Computed values

crystal; space group; theory; remark; result
tetragonal Fe5Co4Pd; P4/mmm; EAM (force field); doubtful: it relaxed to a cell whose proportions differ from the given one's by over 8%; cell volume V (10 atoms) 117.0 Å³
monoclinic Ga4PSb3; Cm; CHGNet 0.3.0 (machine-learned potential); -; cell volume V (16 atoms) 432.7 Å³
tetragonal Ta2Ru4NiPt; P4/mmm; SevenNet-0 (machine-learned potential); -; "cell volume V (8 atoms) 117.7 Å³; volume per atom 14.71 Å³"
orthorhombic Fe3Pt; Cmcm; r²SCAN; -; "cell volume V (Z = 4) 208.3 Å³; volume per atom 13.02 Å³"
D019 Fe3Ga; P63/mmc; GGA-PBEsol; -; cell volume V (Z = 2) 92.38 Å³
tetragonal Mg6AsPN2; I-42m; r²SCAN+rVV10; -; "cell volume V (20 atoms) 291.2 Å³; volume per atom 14.56 Å³"
Ga2O3; Pnma; r²SCAN+D3(BJ); -; cell volume V (20 atoms) 226.3 Å³
orthorhombic La4AsP2; Cmc21; r²SCAN; -; "cell volume V 835.0 Å³; number of atoms in the cell 28"
orthorhombic Sr3Fe2O5; Cmmm; r²SCAN+U; -; cell volume V (Z = 2) 283.8 Å³
monoclinic Sr2ZrSe4; Cm; r²SCAN; -; cell volume V (Z = 20) 4220 Å³
orthorhombic Ir4CuPd3; Fmm2; PET-OMat-S (machine-learned potential); -; cell volume V (32 atoms) 463.8 Å³
hexagonal YScTi; P63/mmc; r²SCAN; -; "cell volume V 301.4 Å³; number of formula units Z 4"
Rb15Ag8Tb8CuCl48; Fmm2; GGA-PBEsol; -; "cell volume V 9331 Å³; number of atoms in the cell 320"
rhombohedral K4ZnSb2; R-3m; vdW-DF2; -; cell volume V (hexagonal axes, 21 atoms) 946.7 Å³
trigonal PtCoGe; P3m1; GGA-PBEsol; -; "cell volume V 80.59 Å³; number of formula units Z 2"
monoclinic BePbSn2Te4; P2/m; PET-OMAD-S (machine-learned potential); -; "cell volume V 226.7 Å³; number of atoms in the cell 8; volume per atom 28.34 Å³"